Q: What does r²SCAN+rVV10 give for CsRbTiS3 (C2/m)?
A: The volume of the conventional unit cell (24 atoms) is 777.6 Å³.

Q: What does HSE06 hybrid DFT give for the magnesium platinum boride Mg2Pt4B (Cmmm)?
A: The volume of the conventional unit cell (Z = 2) is 208.0 Å³.

Q: What does r2SCAN meta-GGA give for the uranium titanium oxide U2TiO6 (C2/c)?
A: The volume of the conventional unit cell (36 atoms) is 455.0 Å³ and the volume per atom is 12.64 Å³.

Q: What does PET-OMat-S+D3(BJ) (machine-learned potential) give for the cesium lithium bismuth chloride Cs2LiBiCl6 (Fm-3m)?
A: The volume of the conventional unit cell is 1178 Å³ and the number of formula units Z is 4.

Task: estimate the DFT-LDA result for boron nitride (P-6m2).
Answer: volume of the conventional unit cell (Z = 1) 11.36 Å³

Task: estimate the r2SCAN meta-GGA result for the V-Cr-Co compound VCrCo2 (P4/mmm).
Answer: volume of the conventional unit cell 47.20 Å³, number of atoms in the cell 4 and volume per atom 11.80 Å³

Q: What does r2SCAN meta-GGA give for sodium cyanide (Pnma)?
A: The volume of the conventional unit cell is 316.1 Å³, the number of formula units Z is 4 and the volume per atom is 26.35 Å³.

Task: estimate the AM05 result for the Ca-Al-Zn compound CaAl3Zn (I4mm).
Answer: volume of the conventional unit cell (Z = 2) 194.1 Å³

Task: estimate the r²SCAN+U+rVV10 result for MnCl2 (P42/mnm).
Answer: volume of the conventional unit cell (Z = 2) 134.5 Å³ and volume per atom 22.42 Å³

Q: What does GGA-PBEsol give for Ti3In (Pm-3n)?
A: The volume of the conventional unit cell is 139.0 Å³, the number of atoms in the cell is 8 and the volume per atom is 17.38 Å³.

Q: What does r2SCAN meta-GGA give for La2RuVO6 (P21/c)?
A: The volume of the conventional unit cell is 244.0 Å³ and the number of formula units Z is 2.

Task: estimate the GGA-PBE result for α-quartz silicon dioxide.
Answer: volume of the conventional unit cell (Z = 3) 120.9 Å³

Task: estimate the DFT-LDA result for CaMg2Sb2 (P-3m1).
Answer: volume of the conventional unit cell (Z = 1) 133.5 Å³

Q: What does r2SCAN meta-GGA give for the Mn-Fe compound MnFe2 (I4/mmm)?
A: The volume of the conventional unit cell (Z = 2) is 73.50 Å³.

Task: estimate the GGA-PBEsol result for the Y-Zr-Ga compound YZr2Ga (Cmcm).
Answer: volume of the conventional unit cell 363.0 Å³ and number of formula units Z 4

Task: estimate the OFR2 result for Hf5C4O (Immm).
Answer: volume of the conventional unit cell 244.1 Å³ and number of formula units Z 2